Q: What does HSE06 hybrid DFT give for PbFe2Cl8 [C2/m]?
A: The max. abs. magnetic moment per Fe atom (within atomic spheres) is 3.91 μ_B and the max. abs. magnetic moment per Cl atom (within atomic spheres) is 0.17 μ_B.

Q: What does r2SCAN meta-GGA give for RbScS₂O₈ [No. 164]?
A: The energy separation between the two highest valence bands is 0.00 eV.

Task: estimate the r2SCAN with hybrid band edges result for a-Hf₀.₈Y₀.₂O₁.₁₆N₀.₅ in contact with 1L-WS₂ (remark: a learned potential made the glass; this method failed its lab check).
Answer: conduction band offset of Hf₀.₈Y₀.₂O₁.₁₆N₀.₅ with respect to WS₂ 2.00 eV and valence band offset of WS₂ with respect to Hf₀.₈Y₀.₂O₁.₁₆N₀.₅ 0.179 eV

Q: What does HSE06 with spin–orbit coupling give for BaGaAsO [P63mc]?
A: The ni(900 K) is 1.2e+15 cm^-3.